DFT results

CaFeSiO4·H2O (No. 9); r2SCAN+U; net moment 0.00 μB per formula unit
Mn2ZrSe4 (No. 65); r2SCAN; magnetic moment per formula unit 0.00 μB
zirconium silicon selenide (No. 129); r2SCAN+rVV10; total spin moment per formula unit 0.00 μB
Tl2Cr4O9 (No. 165); PBE+U (remark: another spin order may be lower); total spin moment 12.0 μB per formula unit
Fe5N (P-6m2); r2SCAN; magnetic moment 0.00 μB/formula unit
Ti2Pt2AlSb (P-4m2); r2SCAN; total magnetic moment 0.00 μB per formula unit
titanium(IV) oxysulfate (No. 33); r2SCAN; net moment 0.00 μB per formula unit
H5IO3 (No. 33); r2SCAN+D4; magnetic moment per formula unit 0.00 μB